compound; symmetry; method; remark; result
Li3ScI6; P31m; DFT (r2SCAN); -; magnetic moment 0.00 μB per formula unit
Sr4Mn2TlO9; Fmm2; PBE+U; another spin order may be lower; net magnetic moment 6.99 μB per formula unit
LiNiRuO4; C2; r2SCAN+U; -; net moment 0.00 μB/formula unit
neodymium aluminate (NdAlO3); R-3c; DFT (r2SCAN); "doubtful: the cell isn't fully relaxed; other calculations of this phase find no net moment"; total magnetic moment per formula unit 3.0 μB